Calculated properties

When Y2PdAu8 (space group Immm) is calculated with hybrid DFT (HSE06), the theoretical band gap E_g is 0.00 eV. When hole carriers in SrYSi4N7 (space group P6_3mc) is calculated with r2SCAN + spin-orbit coupling, the thermopower at 300 K for a doping level of 1e+18 cm⁻³ is 687 μV K⁻¹, the thermopower at 300 K for a doping level of 1e+19 cm⁻³ is 489 μV K⁻¹, the thermopower at 300 K for a doping level of 1e+20 cm⁻³ is 293 μV K⁻¹ and the thermopower at 300 K for a doping level of 1e+21 cm⁻³ is 106 μV K⁻¹. We ran hybrid DFT (HSE06) on Rh2CrSn (space group P4/mmm) and found that its theoretical band gap E_g is 0.00 eV. We ran LAK on chromium dioxide (CrO2) (space group Pnma) and found that its DOS near E_F (about ±0.4 eV) is 0.321 states/eV per atom, its electron spin polarization in an energy window around E_F is 100 % and its largest single-site spin moment (m_max) is 2.320 μB.